melt-quenched amorphous Mo0.52Ta0.26Ti0.22 / DFT-r2SCAN (remark: a learned potential made the glass; some cells are partly ordered; this method failed its lab check) / total thermal conductivity κ at 300 K: 6.37 W/m·K / electronic part of the thermal conductivity (κ_el) at 300 K: 5.78 W/m·K / lattice thermal conductivity at 300 K: 0.59 W/m·K